Calculated properties

| Crystal | Space group | System | Functional | Result |
|---|---|---|---|---|
| Ag3Co3Mo2 | Amm2 | using the Mo2Ru3Co3 cell parameters | PBEsol | calculated band gap 0.0 eV |
| MgCuSn | P63mc | - | r2SCAN | colour CIELAB (L*) 75; colour CIELAB (a*) 1; colour CIELAB (b*) -11; colour CIELAB (C*) 11 |
| Y8Sn3GeTe4 | R-3m | - | r²SCAN+rVV10 | mean Bader basin volume (Y) 17.1 Å³; mean Bader basin volume (Sn) 41.7 Å³; mean Bader basin volume (Ge) 37.4 Å³; mean Bader basin volume (Te) 42.0 Å³ |
| Tutton salt Tl2Mg(SO4)2·6H2O | - | - | r2SCAN | mean Bader basin volume (Tl) 31.2 Å³; mean Bader basin volume (Mg) 4.6 Å³; mean Bader basin volume (H) 1.7 Å³; mean Bader basin volume (S) 3.6 Å³; mean Bader basin volume (O) 17.3 Å³ |
| MgO4Te | P21/c | - | diffusion Monte Carlo on cohesion (with LDA's fixed nodes, against r²SCAN+rVV10) | correction by diffusion Monte Carlo to the cohesive energy -0.36 eV per atom |
| CuLa3O5 | C2/m | - | r2SCAN | formation energy -3.1 eV per atom |
| Bi2O6S | C2/c | substitutional fluorine on the oxygen site, 8f site at (0.25, 0.47, 0.62) | r²SCAN with HSE06 band edges | emission width at 300 K (hole capture at charge 0) 0.69 eV |
| C4H8BNaO4 | C2/c | hole carriers | r²SCAN with spin–orbit coupling | Seebeck coefficient at 900 K (doping 1e+18 per cm³) 758 μV/K; Seebeck coefficient at 900 K (doping 1e+19 per cm³) 559 μV/K; Seebeck coefficient at 900 K (doping 1e+20 per cm³) 360 μV/K; Seebeck coefficient at 900 K (doping 1e+21 per cm³) 158 μV/K |
| BCa2ClO3 | P21/c | electron transport | r²SCAN with spin–orbit coupling | Seebeck coefficient at 900 K (doping 1e+18 per cm³) -558 μV/K; Seebeck coefficient at 900 K (doping 1e+19 per cm³) -361 μV/K; Seebeck coefficient at 900 K (doping 1e+20 per cm³) -179 μV/K; Seebeck coefficient at 900 K (doping 1e+21 per cm³) -83 μV/K |
| PSb2Sc5 | Pnma | - | r2SCAN | volume 22 Å³ per atom |
| Sr3Ru4Ge4 | I-43m | - | r2SCAN | quadrupole coupling size (Ru) 40.8 MHz; highest NQR line (Ru) 12.2 MHz; field gradient Vzz (Ge) -7.75 ×10²¹ V/m²; field gradient's asymmetry (Ge) 0.00; quadrupole coupling size (Ge) 36.7 MHz; highest NQR line (Ge) 6.12 MHz |
| Cu3Ni2Pd6 | P-1 | - | r2SCAN | resistivity times mean free path along worst axis 16.2 ×10⁻¹⁶ Ω m²; spin polarisation of current 49 % |